Computed values

formula	theory	remark	calculated E_g,ins [eV]
Si₀.₈La₀.₂O₁.₃₈N₀.₃₅/4H-SiC insulator-semiconductor interface	dielectric-dependent PBE0	a learned potential made the glass	6.54
Al₀.₇La₀.₃O₁.₅/gallium nitride insulator-semiconductor interface	dielectric-dependent PBE0	a learned potential made the glass	6.49
amorphous Nb0.9Si0.1O2.45 on 4H-SiC	dielectric-dependent PBE0	a learned potential made the glass	5.220
La₀.₆Al₀.₄O₁.₂₉N₀.₁₄/4H-SiC insulator-semiconductor interface	dielectric-dependent PBE0	a learned potential made the glass	4.91
amorphous Hf0.7Al0.3O1.85 on Si	dielectric-dependent PBE0	a learned potential made the glass; this method failed its lab check	6.378
amorphous Ti0.6B0.4O1.31N0.33 on GaN	dielectric-dependent PBE0	a learned potential made the glass	4.324
Al₀.₉La₀.₁O₁.₅/Ge₇Sn insulator-semiconductor interface	dielectric-dependent PBE0	a learned potential made the glass; this method failed its lab check	7.064
Al₀.₈Sc₀.₂O₁.₅/silicon insulator-semiconductor interface	dielectric-dependent PBE0	a learned potential made the glass; this method failed its lab check	6.983